Simulation summary

| Formula | Symmetry | Theory | Result |
|---|---|---|---|
| Zr$_2$VN$_3$ | Immm, orthorhombic | GGA-PBEsol | cell volume 130.4 Å³; number of formula units Z 2 |
| PdHg$_2$ | P4/mmm, tetragonal | r²SCAN | unit cell volume (Z = 1) 66.84 Å³ |
| CdZnS$_2$ | P3m1, trigonal | r²SCAN | volume of the unit cell (12 atoms) 268.6 Å³ |
| Mg$_7$Mn$_5$Fe$_5$Ge$_6$O$_{32}$ | P$\bar{1}$, triclinic | r²SCAN+U | volume of the conventional unit cell (Z = 1) 586.9 Å³ |
| Ga$_3$AlAs$_3$Sb | R3m, rhombohedral | LDA | conventional cell volume (hexagonal axes) 567.4 Å³; number of formula units Z 3; volume per atom 23.64 Å³ |
| BaIrGe | P4/nmm | MACE-MPA-0 (machine-learned potential) | conventional cell volume 178.2 Å³; number of formula units Z 2 |
| Hf$_2$Pd$_3$Pt$_3$ | Pmmm, orthorhombic | r²SCAN | unit cell volume (Z = 1) 127.4 Å³ |
| CaY$_2$SbN | P4/mmm, tetragonal | SG4 | unit cell volume (5 atoms) 106.9 Å³ |
| LuAlBr2Cl4 | P1 | r²SCAN+D3(BJ) | unit cell volume 215.7 Å³; number of formula units Z 1 |
| MgTl2HfTe4 | I-42m | vdW-DF2 | unit-cell volume 617.7 Å³; number of atoms in the cell 16 |
| ScIn$_3$Ga$_2$N$_6$ | P3m1, trigonal | GGA-PBEsol | unit-cell volume (Z = 1) 166.6 Å³ |
| BeZnS2 | P3m1 | r²SCAN+rVV10 | volume of the unit cell (Z = 1) 67.38 Å³; volume per atom 16.85 Å³ |
| NaAgHgSiSeTe$_3$ | P1, triclinic | PET-OMAD-S (machine-learned potential) | conventional cell volume 234.5 Å³; number of atoms in the cell 8 |
| SnGeSi2O8 | Pm | MACE-MPA-0 (machine-learned potential) | cell volume 114.6 Å³; number of atoms in the cell 12 |
| InAl$_4$Sb$_4$As | I$\bar{4}$, tetragonal | GGA-PBEsol | volume of the conventional unit cell 575.8 Å³; number of formula units Z 2 |
| Ba3Sr | Fm-3m | GGA-PBE | unit cell volume (16 atoms) 1022 Å³ |